Calculated properties

Compound; Symmetry; Functional; Remark; Result
Sc3AlN4; Amm2, #38; HSE06; -; "cell volume V 220.4 Å³; number of atoms in the cell 16"
SnSi2; I4/mmm, #139; PBEsol; -; "cell volume V (Z = 2) 112.5 Å³; volume per atom 18.75 Å³"
K4MgNi3F12; Im-3m, #229; r²SCAN; not the ground state; cell volume V (40 atoms) 510.6 Å³
MnP-type NiSi; -; CHGNet 0.3.0 (machine-learned potential); doubtful: it relaxed to a cell whose proportions differ from the given one's by over 8%; "cell volume V 97.37 Å³; number of formula units Z 4"
In4PAs3; C2/m, #12; GFN1-xTB (tight binding); -; "cell volume V 311.9 Å³; number of formula units Z 2"
KAg2SbCl6; R-3; PET-MAD-S 1.6 (machine-learned potential); -; cell volume V (hexagonal axes, 30 atoms) 909.8 Å³
PuOCl; P4/nmm, #129; PBEsol; -; "cell volume V 103.0 Å³; number of formula units Z 2"
hcp Mg; P6_3/mmc, #194; r²SCAN+D3(BJ); -; "cell volume V (2 atoms) 44.09 Å³; volume per atom 22.04 Å³"
Ta3WSi2; Fmm2, #42; HSE12s; -; "cell volume V (24 atoms) 372.4 Å³; volume per atom 15.52 Å³"
Cs2AuCoF6; Fm-3m, #225; PET-OMat-S (machine-learned potential); -; "cell volume V 694.6 Å³; number of atoms in the cell 40"
Ga2AlAs3; I-4m2, #119; PBE; -; "cell volume V 284.4 Å³; number of atoms in the cell 12; volume per atom 23.70 Å³"
MgZnSi; P6_3/mmc, #194; PET-OMat-S (machine-learned potential); -; cell volume V (Z = 2) 107.7 Å³